Task: estimate the HSE06 result for NiSi(010)/Si(001) interface with As substituted for Si (1.69×10¹⁴ per cm²) (remark: a nearly equal site gives another shift; an idealized interface; the same calculation in r2SCAN failed its lab check).
Answer: n-type SBH 0.48 eV and SBH for holes 0.67 eV

Task: estimate the PBEsol result for Ti2PdRhZn2In2 in P-4m2.
Answer: N(E) within ~0.2 eV of E_F 0.323 states/eV per atom

Task: estimate the r²SCAN shifted to the HSE06 gap+SOC result for InNi2Zr2Sb in Pm, No. 6.
Answer: computed absorption onset relative to the band gap 0.16 eV, direct absorption onset at α = 10 μm⁻¹ 1.19 eV, α_dir(589 nm) 43 per μm and ideal solar cell efficiency η (thickness L = 0.5 μm, direct absorption) 7.0 %

Q: What does HSE06 give for WZnBaF7 in P21/c, No. 14?
A: The computed minimum direct band gap is 3.24 eV.

Task: estimate the HSE06 result for Cd2Rb2Te2S in C2/m, No. 12.
Answer: computed minimum direct band gap 2.44 eV, computed band gap with SOC 2.25 eV and computed min. direct gap (incl. SOC) 2.25 eV

Task: estimate the r2SCAN result for an YSi contact on GaSb(110).
Answer: interfacial energy σ 0.00 J m⁻²

Q: What does r2SCAN give for Hf3Cu4Sn4 in I-42m?
A: The average net Bader charge per Hf atom is 1.56 e, the average net Bader charge per Cu atom is -0.85 e and the average net Bader charge per Sn atom is -0.32 e.

Task: estimate the r2SCAN result for Pt2LuSi2 in I4/mmm, No. 139.
Answer: Lu-site V_zz -2.87 ×10²¹ V/m², Lu-site field-gradient asymmetry parameter 0.00, Lu quadrupolar coupling magnitude 242 MHz, highest ν_NQR(Lu) 51.9 MHz and Si-site field-gradient asymmetry parameter 0.00

Task: estimate the rVV10 result for PbBrI in R-3m, No. 166 (+1% biaxial strain in the (0001) plane).
Answer: volume 39.4 Å³/atom

Q: What does HSE06 give for AgTlSeCl6 in P312, No. 149?
A: The computed band gap E_g is 2.66 eV.

Q: What does r²SCAN+rVV10 give for Ru(CO)3(BF4)2·3H2O in R-3, No. 148?
A: The enthalpy of formation is -1.81 eV per atom.

Task: estimate the r²SCAN with HSE06 band edges result for Mg_{Al} in Al2GaAs3 in Cc, No. 9 (site 4a at 0.5 0.08 0.5).
Answer: (−1/0) acceptor level above the valence band 0.05 eV and (−1/0) acceptor level below the conduction band 2.03 eV

Task: estimate the r²SCAN+SOC result for Co2HfGa in P4/mmm.
Answer: orbital moment per Co atom (M ∥ c) 0.029 μ_B, orbital moment μ_L of Co for spins parallel to the a axis 0.029 μ_B and orbital moment μ_L of Hf for spins parallel to the a axis -0.009 μ_B

Q: What does MACE-MPA-0 (machine-learned potential) give for Ni2ZrSc3 in P4/mmm, No. 123?
A: The modulus of rigidity (Hill average) is 38.66 GPa, the Hill Young's modulus E_H is 100.1 GPa, the C11 is 147.9 GPa, the C12 is 44.32 GPa, the C13 is 59.17 GPa and the C33 is 113.0 GPa.

Q: What does r²SCAN+rVV10 give for tetragonal Ga2AsP(001) [zincblende (100)]/orthorhombic antiperovskite Ba3GeO(010)?
A: The ideal work of separation (W_sep) is 1.43 J m⁻² and the minimum distance across the interface d_min is 1.84 angstrom.

Q: What does r²SCAN+rVV10 give for Au(111) on Sr-ended SrSnO3(010) (orthorhombic perovskite structure) (remark: this method failed a lab check: a work of adhesion's change between two substrates)?
A: The separation work is 0.77 J m⁻², the interfacial work of adhesion (bounded above by 2γ of the metal) is 0.77 J m⁻² and the wetting angle is 112 degrees.